Calculations on ErH3 [Fm-3m, no. 225] with DFT-r2SCAN yield a volume of 8.1 Å³ per atom.
With DFT-r2SCAN, we obtain for NbP [Fm-3m, no. 225] a volume of 16.2 Å³ per atom.